Simulation summary

LiNbF6 (R-3), holes by HSE06 + spin-orbit coupling (remark: The holes are so heavy that they may hop rather than move in bands, which the calculation assumes) → S at carrier concentration 1e+18 cm⁻³ and T = 900 K 952 μV K⁻¹, S at carrier concentration 1e+19 cm⁻³ and T = 900 K 754 μV K⁻¹, S at carrier concentration 1e+20 cm⁻³ and T = 900 K 555 μV K⁻¹, S at carrier concentration 1e+21 cm⁻³ and T = 900 K 357 μV K⁻¹
tungstic oxide (Cmcm), holes in the valence band by r2SCAN + spin-orbit coupling → S at carrier concentration 1e+18 cm⁻³ and T = 900 K 827 μV K⁻¹, S at carrier concentration 1e+19 cm⁻³ and T = 900 K 629 μV K⁻¹, S at carrier concentration 1e+20 cm⁻³ and T = 900 K 431 μV K⁻¹, S at carrier concentration 1e+21 cm⁻³ and T = 900 K 234 μV K⁻¹
Hf<sub>7</sub>O<sub>16</sub>Ti (P1), n-type carriers by HSE06 + spin-orbit coupling (remark: The electrons are so heavy that they may hop rather than move in bands, which the calculation assumes) → S at carrier concentration 1e+18 cm⁻³ and T = 900 K -829 μV K⁻¹, S at carrier concentration 1e+19 cm⁻³ and T = 900 K -630 μV K⁻¹, S at carrier concentration 1e+20 cm⁻³ and T = 900 K -431 μV K⁻¹, S at carrier concentration 1e+21 cm⁻³ and T = 900 K -229 μV K⁻¹
AlGaSe<sub>4</sub>Zn (I-4), holes in the valence band by HSE06 + spin-orbit coupling → S at carrier concentration 1e+18 cm⁻³ and T = 900 K 719 μV K⁻¹, S at carrier concentration 1e+19 cm⁻³ and T = 900 K 521 μV K⁻¹, S at carrier concentration 1e+20 cm⁻³ and T = 900 K 327 μV K⁻¹, S at carrier concentration 1e+21 cm⁻³ and T = 900 K 156 μV K⁻¹
AgRh(SO4)2 (C2/m), electrons by HSE06 + spin-orbit coupling → S at carrier concentration 1e+18 cm⁻³ and T = 900 K -800 μV K⁻¹, S at carrier concentration 1e+19 cm⁻³ and T = 900 K -602 μV K⁻¹, S at carrier concentration 1e+20 cm⁻³ and T = 900 K -403 μV K⁻¹, S at carrier concentration 1e+21 cm⁻³ and T = 900 K -202 μV K⁻¹
Mg<sub>5</sub>Sb<sub>4</sub>Sr (P-3m1), holes in the valence band by r2SCAN + spin-orbit coupling (remark: The undoped crystal's own electrons and holes change the coefficient by 10 μV/K or more up to 10¹⁸ per cm³ at 600 K and up to 10¹⁹ at 900 K, and the second set's often at heavier doping and lower temperature too. Those values hang on the gap, and on giving electrons and holes the same relaxation time. r2SCAN usually makes a gap too narrow. HSE06 gives these bands a gap of 0.71 eV) → S at carrier concentration 1e+19 cm⁻³ and T = 900 K 332 μV K⁻¹, S at carrier concentration 1e+20 cm⁻³ and T = 900 K 184 μV K⁻¹, S at carrier concentration 1e+21 cm⁻³ and T = 900 K 68 μV K⁻¹
Ag2MgSnTe4 (I-4), holes by HSE06 + spin-orbit coupling → S at carrier concentration 1e+18 cm⁻³ and T = 900 K 564 μV K⁻¹, S at carrier concentration 1e+19 cm⁻³ and T = 900 K 428 μV K⁻¹, S at carrier concentration 1e+20 cm⁻³ and T = 900 K 240 μV K⁻¹, S at carrier concentration 1e+21 cm⁻³ and T = 900 K 96 μV K⁻¹
B<sub>3</sub>H<sub>12</sub>Li<sub>2</sub>Rb (P6<sub>2</sub>22), holes in the valence band by r2SCAN + spin-orbit coupling → S at carrier concentration 1e+18 cm⁻³ and T = 900 K 787 μV K⁻¹, S at carrier concentration 1e+19 cm⁻³ and T = 900 K 589 μV K⁻¹, S at carrier concentration 1e+20 cm⁻³ and T = 900 K 392 μV K⁻¹, S at carrier concentration 1e+21 cm⁻³ and T = 900 K 210 μV K⁻¹
OsPS (P21/c), electrons by HSE06 + spin-orbit coupling → S at carrier concentration 1e+18 cm⁻³ and T = 900 K -736 μV K⁻¹, S at carrier concentration 1e+19 cm⁻³ and T = 900 K -539 μV K⁻¹, S at carrier concentration 1e+20 cm⁻³ and T = 900 K -344 μV K⁻¹, S at carrier concentration 1e+21 cm⁻³ and T = 900 K -170 μV K⁻¹
P<sub>2</sub>S<sub>6</sub>Zr (P4<sub>2</sub>/m), holes in the valence band by HSE06 + spin-orbit coupling → S at carrier concentration 1e+18 cm⁻³ and T = 900 K 730 μV K⁻¹, S at carrier concentration 1e+19 cm⁻³ and T = 900 K 532 μV K⁻¹, S at carrier concentration 1e+20 cm⁻³ and T = 900 K 334 μV K⁻¹, S at carrier concentration 1e+21 cm⁻³ and T = 900 K 142 μV K⁻¹
Bi<sub>6</sub>O<sub>12</sub>Te (R-3), holes in the valence band by r2SCAN + spin-orbit coupling → S at carrier concentration 1e+18 cm⁻³ and T = 900 K 787 μV K⁻¹, S at carrier concentration 1e+19 cm⁻³ and T = 900 K 588 μV K⁻¹, S at carrier concentration 1e+20 cm⁻³ and T = 900 K 390 μV K⁻¹, S at carrier concentration 1e+21 cm⁻³ and T = 900 K 195 μV K⁻¹
rhombohedral boron nitride, holes in the valence band by r2SCAN + spin-orbit coupling → S at carrier concentration 1e+18 cm⁻³ and T = 900 K 798 μV K⁻¹, S at carrier concentration 1e+19 cm⁻³ and T = 900 K 600 μV K⁻¹, S at carrier concentration 1e+20 cm⁻³ and T = 900 K 402 μV K⁻¹, S at carrier concentration 1e+21 cm⁻³ and T = 900 K 205 μV K⁻¹
Ti4SnO10 (P-1), electrons by HSE06 + spin-orbit coupling → S at carrier concentration 1e+18 cm⁻³ and T = 900 K -753 μV K⁻¹, S at carrier concentration 1e+19 cm⁻³ and T = 900 K -555 μV K⁻¹, S at carrier concentration 1e+20 cm⁻³ and T = 900 K -359 μV K⁻¹, S at carrier concentration 1e+21 cm⁻³ and T = 900 K -181 μV K⁻¹
AsNbSi (P4/nmm), n-type carriers by r2SCAN + spin-orbit coupling (remark: The undoped crystal's own electrons and holes change the coefficient by 10 μV/K or more up to 10²¹ per cm³ at 300 K, up to 10²¹ at 600 K and up to 10²¹ at 900 K, and the second set's often at heavier doping and lower temperature too. Those values, of which some even have their sign reversed, hang on the overlap, and on giving electrons and holes the same relaxation time. r2SCAN can close a real gap. HSE06 gives these bands no gap) → S at carrier concentration 1e+18 cm⁻³ and T = 900 K -10 μV K⁻¹, S at carrier concentration 1e+19 cm⁻³ and T = 900 K -10 μV K⁻¹, S at carrier concentration 1e+20 cm⁻³ and T = 900 K -13 μV K⁻¹, S at carrier concentration 1e+21 cm⁻³ and T = 900 K -31 μV K⁻¹
B<sub>3</sub>Cd<sub>4</sub>O<sub>10</sub>Y (Cm), n-type carriers by r2SCAN + spin-orbit coupling → S at carrier concentration 1e+18 cm⁻³ and T = 900 K -520 μV K⁻¹, S at carrier concentration 1e+19 cm⁻³ and T = 900 K -324 μV K⁻¹, S at carrier concentration 1e+20 cm⁻³ and T = 900 K -145 μV K⁻¹
InSnTe (R-3m), holes in the valence band by r2SCAN + spin-orbit coupling (remark: The undoped crystal's own electrons and holes change the coefficient by 10 μV/K or more up to 10¹⁸ per cm³ at 300 K, up to 10¹⁹ at 600 K and up to 10¹⁹ at 900 K, and the second set's often at heavier doping and lower temperature too. Those values, of which some even have their sign reversed, hang on the gap, and on giving electrons and holes the same relaxation time. r2SCAN usually makes a gap too narrow. HSE06 gives these bands a gap of 0.20 eV) → S at carrier concentration 1e+18 cm⁻³ and T = 900 K -60 μV K⁻¹, S at carrier concentration 1e+19 cm⁻³ and T = 900 K 51 μV K⁻¹, S at carrier concentration 1e+20 cm⁻³ and T = 900 K 144 μV K⁻¹
C<sub>2</sub>H<sub>4</sub>N<sub>8</sub>O<sub>2</sub>Rb<sub>2</sub> (P2<sub>1</sub>/c), holes in the valence band by HSE06 + spin-orbit coupling → S at carrier concentration 1e+18 cm⁻³ and T = 900 K 768 μV K⁻¹, S at carrier concentration 1e+19 cm⁻³ and T = 900 K 570 μV K⁻¹, S at carrier concentration 1e+20 cm⁻³ and T = 900 K 371 μV K⁻¹, S at carrier concentration 1e+21 cm⁻³ and T = 900 K 164 μV K⁻¹
hexagonal lanthanum(III) hydroxide, n-type carriers by r2SCAN + spin-orbit coupling → S at carrier concentration 1e+18 cm⁻³ and T = 900 K -580 μV K⁻¹, S at carrier concentration 1e+19 cm⁻³ and T = 900 K -382 μV K⁻¹, S at carrier concentration 1e+20 cm⁻³ and T = 900 K -194 μV K⁻¹, S at carrier concentration 1e+21 cm⁻³ and T = 900 K -57 μV K⁻¹
Cs<sub>2</sub>S<sub>3</sub>Si (C2/m), n-type carriers by r2SCAN + spin-orbit coupling → S at carrier concentration 1e+18 cm⁻³ and T = 900 K -686 μV K⁻¹, S at carrier concentration 1e+19 cm⁻³ and T = 900 K -487 μV K⁻¹, S at carrier concentration 1e+20 cm⁻³ and T = 900 K -290 μV K⁻¹, S at carrier concentration 1e+21 cm⁻³ and T = 900 K -102 μV K⁻¹
Cu<sub>2</sub>HgSe<sub>2</sub>SnTe<sub>2</sub> (C2), holes in the valence band by r2SCAN + spin-orbit coupling (remark: The undoped crystal's own electrons and holes change the coefficient by 10 μV/K or more up to 10¹⁹ per cm³ at 300 K, up to 10²⁰ at 600 K and up to 10²⁰ at 900 K, and the second set's often at heavier doping and lower temperature too. Those values, of which some even have their sign reversed, hang on the overlap, and on giving electrons and holes the same relaxation time. r2SCAN can close a real gap. HSE06 gives these bands a gap of 0.27 eV) → S at carrier concentration 1e+18 cm⁻³ and T = 900 K -60 μV K⁻¹, S at carrier concentration 1e+19 cm⁻³ and T = 900 K -50 μV K⁻¹, S at carrier concentration 1e+20 cm⁻³ and T = 900 K 60 μV K⁻¹, S at carrier concentration 1e+21 cm⁻³ and T = 900 K 123 μV K⁻¹
BaO<sub>8</sub>SnV<sub>2</sub> (C2/m), n-type carriers by HSE06 + spin-orbit coupling → S at carrier concentration 1e+18 cm⁻³ and T = 900 K -789 μV K⁻¹, S at carrier concentration 1e+19 cm⁻³ and T = 900 K -590 μV K⁻¹, S at carrier concentration 1e+20 cm⁻³ and T = 900 K -392 μV K⁻¹, S at carrier concentration 1e+21 cm⁻³ and T = 900 K -189 μV K⁻¹
BaCuTeF (P4/nmm), electrons by HSE06 + spin-orbit coupling → S at carrier concentration 1e+18 cm⁻³ and T = 900 K -520 μV K⁻¹, S at carrier concentration 1e+19 cm⁻³ and T = 900 K -324 μV K⁻¹, S at carrier concentration 1e+20 cm⁻³ and T = 900 K -143 μV K⁻¹
ammonium lanthanum sulfate (P2<sub>1</sub>/m), n-type carriers by HSE06 + spin-orbit coupling → S at carrier concentration 1e+18 cm⁻³ and T = 900 K -808 μV K⁻¹, S at carrier concentration 1e+19 cm⁻³ and T = 900 K -609 μV K⁻¹, S at carrier concentration 1e+20 cm⁻³ and T = 900 K -411 μV K⁻¹
kesterite-type CZGS, holes in the valence band by HSE06 + spin-orbit coupling → S at carrier concentration 1e+18 cm⁻³ and T = 900 K 743 μV K⁻¹, S at carrier concentration 1e+19 cm⁻³ and T = 900 K 545 μV K⁻¹, S at carrier concentration 1e+20 cm⁻³ and T = 900 K 349 μV K⁻¹, S at carrier concentration 1e+21 cm⁻³ and T = 900 K 166 μV K⁻¹
SnHgTl$_{2}$Te$_{4}$ (I-42m), conduction electrons by r2SCAN + spin-orbit coupling (remark: The undoped crystal's own electrons and holes change the coefficient by 10 μV/K or more up to 10¹⁸ per cm³ at 300 K, up to 10¹⁹ at 600 K and up to 10¹⁹ at 900 K, and the second set's often at heavier doping and lower temperature too. Those values hang on the gap, and on giving electrons and holes the same relaxation time. r2SCAN usually makes a gap too narrow. HSE06 gives these bands a gap of 0.38 eV) → S at carrier concentration 1e+18 cm⁻³ and T = 900 K -149 μV K⁻¹, S at carrier concentration 1e+19 cm⁻³ and T = 900 K -185 μV K⁻¹, S at carrier concentration 1e+20 cm⁻³ and T = 900 K -176 μV K⁻¹, S at carrier concentration 1e+21 cm⁻³ and T = 900 K -81 μV K⁻¹
Ca<sub>3</sub>SeTe<sub>2</sub> (Immm), holes in the valence band by HSE06 + spin-orbit coupling → S at carrier concentration 1e+18 cm⁻³ and T = 900 K 574 μV K⁻¹, S at carrier concentration 1e+19 cm⁻³ and T = 900 K 379 μV K⁻¹, S at carrier concentration 1e+20 cm⁻³ and T = 900 K 202 μV K⁻¹, S at carrier concentration 1e+21 cm⁻³ and T = 900 K 75 μV K⁻¹